With DFT (r2SCAN), we obtain for WPt₉Zn₂ [P4/mmm, no. 123] an interband part of Im ε(ω) at a photon energy of 3 eV of 20 and an interband part of Im ε(ω) at a photon energy of 5 eV of 6.4.

With DFT (r2SCAN), we obtain for Hf3ZrAl8 [P3m1] an interband part of Im ε(ω) at a photon energy of 3 eV of 21 and an interband part of Im ε(ω) at a photon energy of 5 eV of 10.

Calculations on MgRh2Si [P4/mmm] with DFT (r2SCAN) yield an interband part of Im ε(ω) at a photon energy of 3 eV of 11 and an interband part of Im ε(ω) at a photon energy of 5 eV of 6.3.

With DFT (r2SCAN), we obtain for SrMg2Si2 [I4/mmm] an interband part of Im ε(ω) at a photon energy of 3 eV of 15 and an interband part of Im ε(ω) at a photon energy of 5 eV of 6.7.

Calculations on MgNiAs [R3̄m, no. 166] with DFT (r2SCAN) yield an interband part of Im ε(ω) at a photon energy of 0.5 eV of 14, an interband part of Im ε(ω) at a photon energy of 0.75 eV of 20, an interband part of Im ε(ω) at a photon energy of 1 eV of 9.8, an interband part of Im ε(ω) at a photon energy of 1.25 eV of 10, an interband part of Im ε(ω) at a photon energy of 1.5 eV of 8.6 and an interband part of Im ε(ω) at a photon energy of 2 eV of 10.

Calculations on MnAl₂ [Cmmm, no. 65] with DFT (r2SCAN) yield an interband part of Im ε(ω) at a photon energy of 3 eV of 16 and an interband part of Im ε(ω) at a photon energy of 5 eV of 13.

Calculations on Pb₈Te [I4/mmm, no. 139] with DFT (r2SCAN) yield an interband part of Im ε(ω) at a photon energy of 0.5 eV of 161, an interband part of Im ε(ω) at a photon energy of 0.75 eV of 76, an interband part of Im ε(ω) at a photon energy of 1 eV of 53, an interband part of Im ε(ω) at a photon energy of 1.25 eV of 31, an interband part of Im ε(ω) at a photon energy of 1.5 eV of 24 and an interband part of Im ε(ω) at a photon energy of 2 eV of 24.

Calculations on La5PtZn2 [Pbam] with DFT (r2SCAN) yield an interband part of Im ε(ω) at a photon energy of 0.5 eV of 78, an interband part of Im ε(ω) at a photon energy of 0.75 eV of 64, an interband part of Im ε(ω) at a photon energy of 1 eV of 49, an interband part of Im ε(ω) at a photon energy of 1.25 eV of 36, an interband part of Im ε(ω) at a photon energy of 1.5 eV of 31 and an interband part of Im ε(ω) at a photon energy of 2 eV of 21.

Calculations on HoIrGe₂ [Immm, no. 71] with DFT (r2SCAN) yield an interband part of Im ε(ω) at a photon energy of 3 eV of 14 and an interband part of Im ε(ω) at a photon energy of 5 eV of 11.

Calculations on Ac2RhSi3 [Fmmm] with DFT (r2SCAN) yield an interband part of Im ε(ω) at a photon energy of 0.5 eV of 46, an interband part of Im ε(ω) at a photon energy of 0.75 eV of 31, an interband part of Im ε(ω) at a photon energy of 1 eV of 23, an interband part of Im ε(ω) at a photon energy of 1.25 eV of 16, an interband part of Im ε(ω) at a photon energy of 1.5 eV of 15 and an interband part of Im ε(ω) at a photon energy of 2 eV of 18.

With DFT (r2SCAN), we obtain for Fe₃Ge [Fm3̄m, no. 225] an interband part of Im ε(ω) at a photon energy of 3 eV of 11 and an interband part of Im ε(ω) at a photon energy of 5 eV of 6.7.

Calculations on NiCuP [F4̄3m, no. 216] with DFT (r2SCAN) yield an interband part of Im ε(ω) at a photon energy of 3 eV of 8.8 and an interband part of Im ε(ω) at a photon energy of 5 eV of 6.1.

With DFT (r2SCAN), we obtain for LaTiRh [P4/nmm] an interband part of Im ε(ω) at a photon energy of 0.5 eV of 42, an interband part of Im ε(ω) at a photon energy of 0.75 eV of 21, an interband part of Im ε(ω) at a photon energy of 1 eV of 21, an interband part of Im ε(ω) at a photon energy of 1.25 eV of 30, an interband part of Im ε(ω) at a photon energy of 1.5 eV of 23 and an interband part of Im ε(ω) at a photon energy of 2 eV of 17.

With r2SCAN+rVV10, we obtain for SrPdBi₃ [Pmn2₁, no. 31] an interband part of Im ε(ω) at a photon energy of 3 eV of 12 and an interband part of Im ε(ω) at a photon energy of 5 eV of 6.7.

With DFT (r2SCAN), we obtain for MnCoRuAl [F-43m] an interband part of Im ε(ω) at a photon energy of 0.5 eV of 57, an interband part of Im ε(ω) at a photon energy of 0.75 eV of 31, an interband part of Im ε(ω) at a photon energy of 1 eV of 23, an interband part of Im ε(ω) at a photon energy of 1.25 eV of 22, an interband part of Im ε(ω) at a photon energy of 1.5 eV of 23 and an interband part of Im ε(ω) at a photon energy of 2 eV of 27.

Calculations on Ta₂NbMo [F4̄3m, no. 216] with DFT (r2SCAN) yield an interband part of Im ε(ω) at a photon energy of 3 eV of 22 and an interband part of Im ε(ω) at a photon energy of 5 eV of 19.

Calculations on La₂RuB₁₀ [Pbam, no. 55] with DFT (r2SCAN) yield an interband part of Im ε(ω) at a photon energy of 3 eV of 11 and an interband part of Im ε(ω) at a photon energy of 5 eV of 7.9.

With DFT (r2SCAN), we obtain for Sr₂Ca₅Sn₃N₂ [Cmmm, no. 65] an interband part of Im ε(ω) at a photon energy of 0.5 eV of 9.8, an interband part of Im ε(ω) at a photon energy of 0.75 eV of 3.5, an interband part of Im ε(ω) at a photon energy of 1 eV of 4.5, an interband part of Im ε(ω) at a photon energy of 1.25 eV of 8.4, an interband part of Im ε(ω) at a photon energy of 1.5 eV of 11 and an interband part of Im ε(ω) at a photon energy of 2 eV of 14.

Calculations on YNiSiC [P4/nmm, no. 129] with DFT (r2SCAN) yield an interband part of Im ε(ω) at a photon energy of 0.5 eV of 6.5, an interband part of Im ε(ω) at a photon energy of 0.75 eV of 8.6, an interband part of Im ε(ω) at a photon energy of 1 eV of 21, an interband part of Im ε(ω) at a photon energy of 1.25 eV of 29, an interband part of Im ε(ω) at a photon energy of 1.5 eV of 18 and an interband part of Im ε(ω) at a photon energy of 2 eV of 11.

Calculations on Zr₂CSb [P6₃/mmc, no. 194] with DFT (r2SCAN) yield an interband part of Im ε(ω) at a photon energy of 3 eV of 11 and an interband part of Im ε(ω) at a photon energy of 5 eV of 11.

Calculations on Chevrel phase CdMo₆Se₈ with DFT (r2SCAN) yield an interband part of Im ε(ω) at a photon energy of 0.5 eV of 15, an interband part of Im ε(ω) at a photon energy of 0.75 eV of 7.1, an interband part of Im ε(ω) at a photon energy of 1 eV of 5.9, an interband part of Im ε(ω) at a photon energy of 1.25 eV of 7.9, an interband part of Im ε(ω) at a photon energy of 1.5 eV of 8.8 and an interband part of Im ε(ω) at a photon energy of 2 eV of 12.

Calculations on BaZnGa [Imm2, no. 44] with DFT (r2SCAN) yield an interband part of Im ε(ω) at a photon energy of 0.5 eV of 35, an interband part of Im ε(ω) at a photon energy of 0.75 eV of 47, an interband part of Im ε(ω) at a photon energy of 1 eV of 36, an interband part of Im ε(ω) at a photon energy of 1.25 eV of 20, an interband part of Im ε(ω) at a photon energy of 1.5 eV of 23 and an interband part of Im ε(ω) at a photon energy of 2 eV of 22.

With DFT (r2SCAN), we obtain for BaZn2GaGe [I4mm] an interband part of Im ε(ω) at a photon energy of 3 eV of 18 and an interband part of Im ε(ω) at a photon energy of 5 eV of 6.5.

With DFT (r2SCAN), we obtain for Sr2PtGa4Sn2 [I4/mmm] an interband part of Im ε(ω) at a photon energy of 0.5 eV of 55, an interband part of Im ε(ω) at a photon energy of 0.75 eV of 51, an interband part of Im ε(ω) at a photon energy of 1 eV of 42, an interband part of Im ε(ω) at a photon energy of 1.25 eV of 25, an interband part of Im ε(ω) at a photon energy of 1.5 eV of 25 and an interband part of Im ε(ω) at a photon energy of 2 eV of 22.